Computed values

BiSn8Mg8Sb15 (C2) by HSEsol -> total spin moment 0.00 μB per formula unit
Bi2S2IBr (Pmc21) by rev-vdW-DF2 -> magnetic moment per formula unit 0.00 μB
CrCoCs2S4 (C2/m) by r2SCAN+rVV10 -> magnetic moment per formula unit 0.00 μB
Pd3CaSb2 (C2/m) by r2SCAN -> total magnetic moment 0.00 μB per formula unit
Ca5GeP2 (P212121) by r2SCAN -> total spin moment per formula unit 0.00 μB
AgAs2 (P21/c) by HSE06 -> net moment m per formula unit 0.00 μB
SbTeSe4 (P2/m) by r2SCAN+rVV10 -> total spin moment 0.00 μB/formula unit
NiGd (Cmcm) by optB88-vdW (remark: in its own antiferromagnetic order) -> net magnetic moment 0.00 μB per formula unit
Ca2Pd2CoNiP4 (C222) by WC (remark: another spin order may be lower) -> total magnetic moment 1.04 μB/formula unit
In4PS3 (I4/mmm) by r2SCAN+rVV10 -> net moment per formula unit 0.00 μB
Pd2FeMg (I4/mmm) by r2SCAN -> magnetic moment per formula unit 3.65 μB
AlSc2N (P63/mmc) by r2SCAN+rVV10 -> net moment 0.00 μB/formula unit